CsSnSe3 in P-1, at 300 K / r2SCAN+rVV10 / lattice thermal conductivity: 0.73 W/(m K) / isotopically pure lattice thermal conductivity: 0.73 W/(m K) / lattice thermal conductivity in 100 nm grains: 0.59 W/(m K) / lattice thermal diffusivity: 0.61 mm²/s / isochoric heat capacity: 1.18 MJ/(m³ K) / heat capacity weighted anharmonic linewidth percent of frequency: 3.9
InWO4 in Cmmm, at a temperature of 600 K / r2SCAN+U / lattice thermal conductivity: 12 W/(m K) / isotopically pure lattice thermal conductivity: 12 W/(m K) / lattice thermal conductivity in 100 nm grains: 8.8 W/(m K) / lattice thermal diffusivity: 3.9 mm²/s / isochoric heat capacity: 3.15 MJ/(m³ K) / heat capacity weighted anharmonic linewidth percent of frequency: 3.0